First-principles data

1. Sc3Y2Ga2N7 (R3m), ε_biax = -2.4% in the (0001) plane: SevenNet-l3i5 (machine-learned potential) volume 11.6 Å³ per atom
2. CaAlSiN3 (P2_1): DFT-r2SCAN volume 11.7 Å³ per atom
3. PtTa2S4Se2 (C2/m): rVV10 volume 21.0 Å³ per atom
4. CrNiF6 (R-3): DFT-PBEsol volume 11.4 Å³ per atom